Simulation summary

DFT (r2SCAN) run on Tm-124 (Ba₂TmCu₄O₈) finished: formation energy = -1.9 eV/atom
SOGGA run on Ba3Fe3Si2TaO14 [P321], spins 120° order finished: maximum local spin moment = 3.866 μ_B, ΔE vs. the FM-start solution = -63.91 meV per Fe atom
Boltzmann equation in r²SCAN run on Ca5Ge3O11 [P-1] finished: wave-like tunneling fraction of the lattice thermal conductivity at room temperature from the Boltzmann transport equation with r2SCAN = 33.27 %, κ_L anisotropy (max/min) at room temperature from the r²SCAN phonon BTE = 1.51, κ_lat along the lowest-conductivity axis (T = 300 K, r²SCAN) = 1.55 W/m-K, average phonon linewidth-to-frequency ratio at room temperature from the Boltzmann transport equation with r2SCAN = 3.14 %, κ_l,avg (300 K, phonon BTE, r2SCAN) = 2.03 W/m-K
DFT (r2SCAN) run on Sc2Ir2O7 [Fd-3m] finished: Curie temp. = 140 K, mean-field ordering temperature = 296 K, asymptotic Curie temperature = 296 K, spin-wave bandwidth = 222 meV
DFT (r2SCAN) run on scandium monoselenide on top of 3C-SiC(001) finished: interface energy E_int = 1.94 J/m^2
r²SCAN+rVV10 shifted to the HSE06 gap run on RbTlAgCl₆ [#5] finished: refractive index (589 nm, 33° from c) = 1.87, n(589 nm) at 39° from the a axis = 2.13, n(589 nm, E nearly ⊥ ac) = 2.19
DFT (r2SCAN) run on K₄SrSi₃O₉ [#40] finished: electron effective mass along b = 0.48 mₑ, conduction-band effective mass along c = 0.49 mₑ, m_e* along a = 0.49 mₑ
DFT (r2SCAN) run on Y₄H₁₁F [#8] (remark: doubtful) finished: direction-averaged hole mass m_h (harmonic mean) = 0.233 mₑ
r²SCAN with the coupling to phonons run on YNiB₂ [#62], spin-orbit: if heavy finished: γ (r2SCAN, with SOC correction if any) = 7.13 mJ/(mol K²)
DFT (r2SCAN) run on CaMg₂Ag [#129] finished: reflectivity for light of wavelength 450 nm = 81 %, reflectivity for light of wavelength 550 nm = 84 %, reflectivity for light of wavelength 633 nm = 81 %, reflectivity for light of wavelength 650 nm = 81 %
MACE-MPA-0 (machine-learned potential) run on BaSr3Sn4O12 [P4/mmm] finished: bulk modulus B_0 = 137 GPa
DFT (PBEsol) run on Ba2O8I3Br [C2] finished: formation energy = -1.1 eV/atom
hybrid DFT (HSE06) run on PrMoO₄Br [#2] (remark: 4f levels left out) finished: calculated band gap = 3.1 eV
DFT (r2SCAN) run on Nb2Co2InSb [I-42d] finished: electron DOS mass m_de = 1.9 mₑ, effective density of states at the conduction band edge at room temperature = 6.6e+19 cm⁻³, splitting between the lowest and second-lowest conduction bands = 0.00 eV, effective mass (holes) = 0.53 mₑ, valence band DOS mass = 0.98 mₑ, effective density of states at the valence band edge at room temperature = 2.4e+19 cm⁻³
DFT (r2SCAN) run on TlRhMo2O8 [P-3m1] finished: E above hull = 19 meV/atom, cohesion energy = 5.18 eV/atom, mass density = 5.03 g/cm3, heat of formation with spin-orbit effects included = -1.702 eV/atom
DFT (r2SCAN) run on Sc₃RuPd₂Ga₃ [#189] finished: plasma energy ħω_p = 3.13 eV, rms electron group velocity at E_F = 3.20 ×10⁵ m/s, product of electrical resistivity ρ and carrier mean free path λ = 17.6 ×10⁻¹⁶ Ω m², smallest intraband plasma frequency = 2.40 eV, Drude plasma energy (maximum over directions) = 3.44 eV, ρλ along the most favorable axis = 15.3 ×10⁻¹⁶ Ω m²